Calculated properties

Crystal & Space group & System & Functional & Result \\
\hline
orthorhombic CsVO$_{3}$ & Pbcm & at 300 K & r²SCAN & median group velocity v$_{g}$ of the heat carriers in the direction of maximum thermal conductivity 3.2 km s⁻¹ \\
BaSnTeO6 & P-31c & at 300 K & r²SCAN & median group velocity v$_{g}$ of the heat carriers in the direction of maximum thermal conductivity 2.0 km s⁻¹; median phonon scattering time for heat-carrying modes in the direction of best heat conduction 12 ps \\
Al3BC3 & P63cm & at 600 K & r²SCAN & median group velocity v$_{g}$ of the heat carriers in the direction of maximum thermal conductivity 4.8 km s⁻¹; median phonon scattering time for heat-carrying modes in the direction of best heat conduction 19 ps \\
Sr2GaSiP & P21/m & at 600 K & r²SCAN+rVV10 & median group velocity v$_{g}$ of the heat carriers in the direction of maximum thermal conductivity 1.9 km s⁻¹; median phonon scattering time for heat-carrying modes in the direction of best heat conduction 4.0 ps \\
tetragonal AgIn$_{5}$Se$_{8}$ & P-42m & at 300 K & r²SCAN+rVV10 & median group velocity v$_{g}$ of the heat carriers in the direction of maximum thermal conductivity 1.0 km s⁻¹; median phonon scattering time for heat-carrying modes in the direction of best heat conduction 13 ps \\
trigonal Sr$_{3}$Cu$_{2}$Zn$_{2}$As$_{4}$ & P-3m1 & at 300 K & r²SCAN & median group velocity v$_{g}$ of the heat carriers in the direction of maximum thermal conductivity 1.7 km s⁻¹; median phonon scattering time for heat-carrying modes in the direction of best heat conduction 11 ps \\
crednerite (CuMnO$_{2}$) & - & at 600 K & r²SCAN+U & median group velocity of heat-carrying phonons along the direction of lowest thermal conductivity 2.0 km s⁻¹; τ$_{median}$ of heat carriers along the axis of smallest κ 10 ps \\
trigonal GaAlVF$_{6}$ & P312 & at 300 K & r²SCAN+U & median group velocity of heat-carrying phonons along the direction of lowest thermal conductivity 1.2 km s⁻¹; τ$_{median}$ of heat carriers along the axis of smallest κ 3.0 ps \\
epsilon-TaN & P-62m & at 300 K & r²SCAN & median group velocity of heat-carrying phonons along the direction of lowest thermal conductivity 1.6 km s⁻¹; τ$_{median}$ of heat carriers along the axis of smallest κ 140 ps \\
LaBiO2Se & P21/m & at 300 K & r²SCAN & median group velocity of heat-carrying phonons along the direction of lowest thermal conductivity 1.5 km s⁻¹; τ$_{median}$ of heat carriers along the axis of smallest κ 11 ps \\
orthorhombic Cs$_{2}$Pt$_{3}$Se$_{4}$ & Fmmm & at 300 K & r²SCAN+rVV10 & median group velocity v$_{g}$ of the heat carriers in the direction of maximum thermal conductivity 1.1 km s⁻¹; median phonon scattering time for heat-carrying modes in the direction of best heat conduction 12 ps \\
rhombohedral NaLuS$_{2}$ & R-3m & at 300 K & r²SCAN & median group velocity v$_{g}$ of the heat carriers in the direction of maximum thermal conductivity 1.6 km s⁻¹; median phonon scattering time for heat-carrying modes in the direction of best heat conduction 9.7 ps \\
YIn3S6 & P21/m & at 300 K & r²SCAN & median group velocity of heat-carrying phonons along the direction of lowest thermal conductivity 1.5 km s⁻¹; τ$_{median}$ of heat carriers along the axis of smallest κ 13 ps \\
Na2SrMg(PO4)2 & C2/c & at 300 K & r²SCAN & median group velocity of heat-carrying phonons 2.7 km s⁻¹ \\
tetragonal DyBi$_{2}$O$_{4}$Cl & P4/mmm & at 300 K & r²SCAN & median group velocity of heat-carrying phonons along the direction of lowest thermal conductivity 1.2 km s⁻¹; τ$_{median}$ of heat carriers along the axis of smallest κ 25 ps \\
monoclinic GeSiS$_{3}$ & P2$_{1}$/c & at 600 K & r²SCAN+rVV10 & median group velocity of heat-carrying phonons along the direction of lowest thermal conductivity 1.6 km s⁻¹; τ$_{median}$ of heat carriers along the axis of smallest κ 13 ps \\
monoclinic InCl$_{3}$ & C2/m & at 300 K & r²SCAN+rVV10 & median group velocity of heat-carrying phonons along the direction of lowest thermal conductivity 1.1 km s⁻¹; τ$_{median}$ of heat carriers along the axis of smallest κ 17 ps \\
trigonal AgWSbO$_{6}$ & P-31c & at 300 K & r²SCAN & median group velocity v$_{g}$ of the heat carriers in the direction of maximum thermal conductivity 1.9 km s⁻¹; median phonon scattering time for heat-carrying modes in the direction of best heat conduction 5.3 ps \\
AgCuCrF6 & C2/c & at 300 K & r²SCAN+U & median group velocity v$_{g}$ of the heat carriers in the direction of maximum thermal conductivity 1.3 km s⁻¹; median phonon scattering time for heat-carrying modes in the direction of best heat conduction 3.1 ps \\
Cu2NiSnO4 & P2/m & at 300 K & r²SCAN+U & median group velocity of heat-carrying phonons along the direction of lowest thermal conductivity 2.2 km s⁻¹; τ$_{median}$ of heat carriers along the axis of smallest κ 40 ps \\
hexagonal MgB$_{2}$ & - & at 300 K & r²SCAN & median group velocity of heat-carrying phonons along the direction of lowest thermal conductivity 5.3 km s⁻¹; τ$_{median}$ of heat carriers along the axis of smallest κ 14 ps \\
hexagonal PrBr$_{3}$ & P6$_{3}$/m & at 300 K & r²SCAN+rVV10 & median group velocity of heat-carrying phonons along the direction of lowest thermal conductivity 1.3 km s⁻¹; τ$_{median}$ of heat carriers along the axis of smallest κ 6.7 ps \\
Rb2CuTaS4 & Fddd & at 300 K & r²SCAN+rVV10 & median group velocity v$_{g}$ of the heat carriers in the direction of maximum thermal conductivity 1.5 km s⁻¹; median phonon scattering time for heat-carrying modes in the direction of best heat conduction 4.5 ps \\